Calculated properties

We ran at 0 K, r2SCAN on N3TaTh in R3c and found that its largest clamped Pockels coefficient r is 14.83 pm/V, its largest clamped n³r is 467.3 pm/V and its clamped n³r over the permittivity along the field in the best direction is 7.06 pm/V.

When Heusler CuRh2Sn is calculated with r²SCAN, the magnetic moment is 0.00 μB/atom.

We ran r2SCAN+rVV10 on BrGaI3Na in P21/c and found that its change of the mean refractive index with pressure is 86.66 10⁻³ per GPa, its largest stress-optic coefficient is 51.62 per TPa, its largest acousto-optic figure of merit for longitudinal sound is 212.3 10⁻¹⁵ s³/kg and its largest Brillouin figure n⁷p²/ρv is 1012.9 10⁻⁹ m² s/kg.

When Mo5SiSb2 in I4/mcm (compare: mixture) is calculated with LDA against the same mixture, the energy in LDA above the mixture of its competing phases is 222 meV per atom.